DFT results

| Compound | Space group | Method | Remark | Result |
|---|---|---|---|---|
| L12 FePt3 | Pm-3m | EAM (force field) | not the ground state | volume of the conventional unit cell 55.68 Å³; number of formula units Z 1 |
| 3R-NbS2 | R3m | r2SCAN+rVV10 | - | volume of the conventional unit cell (hexagonal axes) 177.6 Å³; number of atoms in the cell 9; volume per atom 19.73 Å³ |
| Bi2CaMg2 | P-3m1 | DFT (PBEsol) | - | volume of the conventional unit cell (5 atoms) 147.4 Å³ |
| Ca2P2Sr | P-3m1 | DFT (r2SCAN) | - | volume of the conventional unit cell (Z = 1) 143.2 Å³ |
| HgF2 | Fm-3m | DFT (r2SCAN) | - | volume of the conventional unit cell (12 atoms) 171.1 Å³ |
| Pb5Sn2S7 | P-1 | PET-OMat-S (machine-learned potential) | - | volume of the conventional unit cell 370.4 Å³; number of atoms in the cell 14 |
| AgLiS | Cmcm | MACE-MPA-0+D3(BJ) (machine-learned potential) | - | volume of the conventional unit cell 210.2 Å³; number of formula units Z 4 |
| C14H16CuF6N8O6S2 | P-1 | r2SCAN+rVV10 | - | volume of the conventional unit cell (53 atoms) 544.3 Å³; volume per atom 10.27 Å³ |
| SnSi3Ge4C8 | Fmm2 | hybrid DFT (HSE06) | - | volume of the conventional unit cell 746.9 Å³; number of formula units Z 4 |
| LuMg5 | P4/mmm | DFT (r2SCAN) | - | volume of the conventional unit cell (Z = 1) 140.3 Å³ |
| SnGe | P63/mmc | DFT (PBEsol) | doubtful: it relaxed to a cell whose proportions differ from the given one's by over 8% | volume of the conventional unit cell (4 atoms) 99.01 Å³; volume per atom 24.75 Å³ |
| Al3GaN4 | Pmm2 | DFT (PBE) | - | volume of the conventional unit cell (8 atoms) 82.81 Å³ |
| Br9C2La5 | Pnma | r2SCAN+rVV10 | - | volume of the conventional unit cell (64 atoms) 1847 Å³ |
| Br8Cs6Zn | R-3 | r2SCAN+rVV10 | - | volume of the conventional unit cell (hexagonal axes, 45 atoms) 1798 Å³ |
| PtZn | Pmmn | DFT (PBEsol) | - | volume of the conventional unit cell 57.25 Å³; number of formula units Z 2; volume per atom 14.31 Å³ |
| WS3 | Pm-3m | DFT (PBEsol) | - | volume of the conventional unit cell (Z = 1) 99.84 Å³; volume per atom 24.96 Å³ |